{"formula": "quaternary Heusler MnCoNiSn", "xc": "SevenNet-l3i5 (machine-learned potential)", "conventional cell volume [Å³]": 218.8, "number of atoms in the cell": 16}
{"formula": "orthorhombic beryllium aluminum oxide", "sg": "Pnma", "xc": "r2SCAN+rVV10", "unit cell volume [Å³]": 226.5, "number of atoms in the cell": 28}
{"formula": "orthorhombic LuSc₂RhC₄", "sg": "Immm", "xc": "DFT (r2SCAN)", "cell volume V (16 atoms) [Å³]": 192.6, "volume per atom [Å³]": 12.04}
{"formula": "B2 FeTi", "xc": "PET-OMat-S (machine-learned potential)", "unit cell volume (Z = 1) [Å³]": 25.77}
{"formula": "tetragonal YLuCuO₂", "sg": "I4mm", "xc": "hybrid DFT (HSE06)", "unit cell volume (Z = 2) [Å³]": 172.7}
{"formula": "Hg2GePbP4", "sg": "I-4", "xc": "MACE-MPA-0 (machine-learned potential)", "unit cell volume (16 atoms) [Å³]": 407.3}
{"formula": "NiCu2O4", "sg": "I41/a", "xc": "DFT (PBEsol)", "cell volume V [Å³]": 265.1, "number of formula units Z": 4}
{"formula": "C10H4O9Sr2", "sg": "C2/c", "xc": "r2SCAN+rVV10", "cell volume V [Å³]": 1053, "number of formula units Z": 4}
{"formula": "magnesite (MgCO3)", "sg": "R-3c", "xc": "DFT (r2SCAN)", "volume of the conventional unit cell (hexagonal axes, 30 atoms) [Å³]": 278.3, "volume per atom [Å³]": 9.277}
{"formula": "orthorhombic KZn₂InTe₄", "sg": "Ama2", "xc": "DFT (r2SCAN)", "conventional cell volume (Z = 4) [Å³]": 1091}
{"formula": "orthorhombic TaRh₂", "sg": "Cmcm", "xc": "r2SCAN+SOC", "cell volume [Å³]": 180.0, "number of atoms in the cell": 12, "volume per atom [Å³]": 15.00}
{"formula": "tetragonal EuNd₂Se₄", "sg": "I4̄2d", "xc": "PBE+U", "conventional cell volume [Å³]": 737.5, "number of formula units Z": 4, "volume per atom [Å³]": 26.34}
{"formula": "rhombohedral Sn₃NO₄F₃", "sg": "R3", "xc": "hybrid DFT (HSE06)", "conventional cell volume (hexagonal axes, 33 atoms) [Å³]": 611.3}
{"formula": "tetragonal Ba₃CrO₅", "sg": "P4/ncc", "xc": "r2SCAN+U", "unit cell volume [Å³]": 626.4, "number of formula units Z": 4}
{"formula": "MgMo3F20", "sg": "P21/c", "xc": "r2SCAN+U+rVV10", "unit cell volume (48 atoms) [Å³]": 654.7, "volume per atom [Å³]": 13.64}
{"formula": "rhombohedral ZrSc₃Mo₆Cr₂", "sg": "R3m", "xc": "BEEF-vdW", "unit-cell volume (hexagonal axes, 36 atoms) [Å³]": 630.1, "volume per atom [Å³]": 17.50}